First-principles data

rMS-RPBEl predicts that TaCr₂C₂N (space group Amm2) has a volume of the conventional unit cell of 110.5 Å³, a number of atoms in the cell of 12 and a volume per atom of 9.207 Å³.
DFT (PBEsol) predicts that the strontium zirconium titanium oxide Sr₂ZrTiO₆ (space group Pmm2) has a volume of the conventional unit cell of 131.5 Å³ and a number of formula units Z of 1.
DFT (PBE) gives Hg₄GeS₆ (space group Cc) a volume of the conventional unit cell of 1115 Å³ and a number of formula units Z of 4.
r2SCAN meta-GGA predicts that Y3Sb2Te (space group P-3m1) has a volume of the conventional unit cell (6 atoms) of 178.7 Å³.
r²SCAN+D4 predicts that Ga3AlTeSe3 (space group P1) has a volume of the conventional unit cell of 642.0 Å³ and a number of formula units Z of 3.
OFR2 predicts that Hf2MoIn (space group P4/mmm) has a volume of the conventional unit cell (Z = 1) of 77.95 Å³.
DFT (PBE) predicts that CsPbBrCl₂ (space group P4/mmm) has a volume of the conventional unit cell (Z = 1) of 198.4 Å³ and a volume per atom of 39.67 Å³.
r2SCAN meta-GGA predicts that Mg2Hg (space group R-3m) has a volume of the conventional unit cell (hexagonal axes, Z = 6) of 399.1 Å³ and a volume per atom of 22.17 Å³.
r²SCAN+rVV10 gives the strontium mercury cadmium telluride Sr₃Hg₆Cd₅Te₂ (space group R3̄m) a volume of the conventional unit cell (hexagonal axes, Z = 3) of 1307 Å³.
DFT-LDA predicts that Mo2N (space group I41/amd) has a volume of the conventional unit cell of 138.8 Å³ and a number of formula units Z of 4.
PET-OMAD-S (machine-learned potential) gives hexagonal La₂O₃ (remark: doubtful: it relaxed to a cell whose proportions differ from the given one's by over 8%) a volume of the conventional unit cell (5 atoms) of 79.20 Å³.
r2SCAN meta-GGA gives Ba₅IrIn intermetallic (space group C2/c) a volume of the conventional unit cell of 1357 Å³, a number of formula units Z of 4 and a volume per atom of 48.48 Å³.
PET-OMat-S (machine-learned potential) predicts that the cadmium zinc lead arsenide CdZnPb₂As₄ (space group I4̄) has a volume of the conventional unit cell of 471.1 Å³ and a number of formula units Z of 2.
rev-vdW-DF2 gives CuAlNBr (space group R3m) a volume of the conventional unit cell (hexagonal axes, Z = 3) of 203.4 Å³.
SevenNet-0 (machine-learned potential) gives the cadmium chromium vanadium oxide CdCr₂VO₆ (space group R3) a volume of the conventional unit cell (hexagonal axes, 30 atoms) of 330.5 Å³ and a volume per atom of 11.02 Å³.
PBE+U predicts that K₂V₂O₃F₂ (space group C2/m) has a volume of the conventional unit cell of 677.2 Å³ and a number of atoms in the cell of 36.
r2SCAN meta-GGA predicts that NbWCo₄ intermetallic (space group P6̄m2) has a volume of the conventional unit cell of 144.6 Å³ and a number of atoms in the cell of 12.
DFT (PBEsol) predicts that Pd2Ge (space group P63/mmc) has a volume of the conventional unit cell of 87.65 Å³ and a number of formula units Z of 2.
DFT (PBE) gives the lead hafnium titanium oxide Pb₂HfTiO₆ (space group Amm2) a volume of the conventional unit cell of 280.2 Å³ and a number of formula units Z of 2.
DFT (PBEsol) gives the titanium rhenium silicide TiReSi (space group P6̄2m) a volume of the conventional unit cell of 126.8 Å³, a number of formula units Z of 3 and a volume per atom of 14.09 Å³.
r2SCAN meta-GGA gives Gd₄C₂OSe (space group R3̄m) a volume of the conventional unit cell (hexagonal axes, Z = 3) of 440.2 Å³.
r2SCAN meta-GGA predicts that the cesium rubidium potassium sulfide CsRbK₂S₂ (space group P4mm) has a volume of the conventional unit cell of 209.5 Å³ and a number of formula units Z of 1.
SevenNet-0 (machine-learned potential) predicts that CoPd2NiGe4 (space group Pm) (remark: doubtful: it relaxed to a cell whose proportions differ from the given one's by over 8%) has a volume of the conventional unit cell (8 atoms) of 119.9 Å³.
r2SCAN meta-GGA gives the sodium lithium zinc sulfide NaLiZnS₂ (space group P3m1) a volume of the conventional unit cell (Z = 1) of 90.95 Å³ and a volume per atom of 18.19 Å³.
DFT (PBEsol) gives SnPb₅S₃Te₃ (space group Cm) a volume of the conventional unit cell (Z = 2) of 701.8 Å³.
r2SCAN meta-GGA predicts that HfZn intermetallic (space group Pm3̄m) has a volume of the conventional unit cell (2 atoms) of 35.26 Å³.
r2SCAN meta-GGA gives PbHgMo2S4 (space group P3m1) a volume of the conventional unit cell (Z = 1) of 175.0 Å³.
r2SCAN meta-GGA gives the lanthanum yttrium nitride LaYN₂ (space group Pnma) a volume of the conventional unit cell (16 atoms) of 307.7 Å³.
r²SCAN+rVV10 gives C₁₂H₁₂Cl₂CuN₂O₁₀ (space group P1̄) a volume of the conventional unit cell of 789.4 Å³ and a number of atoms in the cell of 78.
optB88-vdW gives the cesium copper sulfide CsCuS₆ (space group P1̄) a volume of the conventional unit cell (32 atoms) of 811.5 Å³ and a volume per atom of 25.36 Å³.
r2SCAN meta-GGA predicts that the strontium niobium oxide Sr₂Nb₅O₉ (space group P4/mmm) has a volume of the conventional unit cell of 207.4 Å³ and a number of atoms in the cell of 16.
SevenNet-0 (machine-learned potential) predicts that the lead hafnium tin oxide Pb₃HfSn₂O₉ (space group P4/mmm) has a volume of the conventional unit cell of 212.1 Å³ and a number of formula units Z of 1.